mBEEF run on TiIn (P4/mmm) finished: unit cell volume (Z = 1) = 37.62 Å³